Simulation summary

| Crystal | Space group | expt. | Functional | CBM effective mass [m₀] |
|---|---|---|---|---|
| zinc-blende CdTe | F-43m | electron mass = 0.11 m_e (density-of-states) | r2SCAN+rVV10 | 0.10 |
| trigonal BeCaAsH | #156 | - | PBEsol+D3(BJ) | 0.66 |